Calculated properties

Q: What does MACE-MPA-0 (machine-learned potential) give for Zn2SnSiN4 [I-4, no. 82]?
A: The B_0 is 148 GPa.